DFT results

At the r2SCAN level, α-rhombohedral elemental boron (B) (at 2.5 GPa) shows a lowest zone-centre optic mode frequency (negative when imaginary) of 492.0 cm-1, a mean linear expansion coefficient α at 300 K of 3.304 ×10⁻⁶ K⁻¹, an α⊥c(300 K) of 3.566 ×10⁻⁶ K⁻¹, a linear thermal expansion coefficient parallel to the c axis at 300 K of 2.779 ×10⁻⁶ K⁻¹, a heat-capacity-weighted average of the mode Grüneisen parameters at 300 K of 0.899 and a constant-pressure heat capacity (Cp) at 300 K of 10.67 J/(mol K). As measured, B (phase not stated) at ambient pressure has a linear thermal expansion coefficient of 5 10⁻⁶/K (273 to 373 K) and a linear thermal expansion coefficient of 5 10⁻⁶/K (296 K, boron fibre, density 2.4 g/cm3). As measured, B (rhombohedral, R-3m) at ambient pressure has a heat capacity of 11.1 J/(mol K). As measured, B (β, rhombohedral, R-3m) at ambient pressure has a Grüneisen parameter of 1 (high-temperature value, thermal expansion).
At the r2SCAN level, Sc2S3 (scandium sesquisulfide) (C2/c, #15) shows a lowest zone-centre optic mode frequency (negative when imaginary) of 116.1 cm-1, a mean linear expansion coefficient α at 300 K of 10.70 ×10⁻⁶ K⁻¹, a heat-capacity-weighted average of the mode Grüneisen parameters at 300 K of 1.182, a constant-pressure heat capacity (Cp) at 300 K of 113.30 J/(mol K) and an entropy (298.15 K) of 129.40 J/(mol K). In the lab, Sc2S3 (Fddd) shows a standard entropy of 29.5 cal/(mol K) (298 K).
At the PET-OMAD-S (machine-learned potential) level, half-Heusler LuNiSb (F-43m, #216) (at 2 GPa) shows a lowest zone-centre optic mode frequency (negative when imaginary) of 160.9 cm-1, a mean linear expansion coefficient α at 300 K of 9.220 ×10⁻⁶ K⁻¹, a heat-capacity-weighted average of the mode Grüneisen parameters at 300 K of 1.428, a constant-pressure heat capacity (Cp) at 300 K of 72.54 J/(mol K) and an entropy (298.15 K) of 109.83 J/(mol K).
According to PBEsol, C4Si3Ti (P-4m2, #115) has a lowest zone-centre optic mode frequency (negative when imaginary) of 175.3 cm-1, a mean linear expansion coefficient α at 300 K of 2.341 ×10⁻⁶ K⁻¹, a heat-capacity-weighted average of the mode Grüneisen parameters at 300 K of 0.633, a constant-pressure heat capacity (Cp) at 300 K of 120.16 J/(mol K) and an entropy (298.15 K) of 85.84 J/(mol K).